Calculated properties

1. RhSn2 (I4/mcm): PBEsol unit-cell volume 232.4 Å³, number of atoms in the cell 12
2. HfTi₂CrC₄ (C2/m): MACE-MPA-0 (machine-learned potential) cell volume (Z = 2) 164.0 Å³
3. SrAuAl₆ (P4/mmm): PET-MAD-S 1.6 (machine-learned potential) unit-cell volume 163.8 Å³, number of formula units Z 1, volume per atom 20.47 Å³
4. Sr2NiWO6 (I4/m): r²SCAN+U unit cell volume (Z = 2) 245.8 Å³
5. K₂O₂ (Cmce): optB86b-vdW unit cell volume 299.7 Å³, number of formula units Z 4
6. TiGeO₄ (I4₁/a): SevenNet-0 (machine-learned potential) unit cell volume (Z = 4) 237.5 Å³
7. InGa₃Se₄ (Cm): rVV10 unit cell volume (32 atoms) 864.0 Å³
8. LiMnSb (P4/nmm): r2SCAN (remark: not the ground state; doubtful) unit cell volume (6 atoms) 140.7 Å³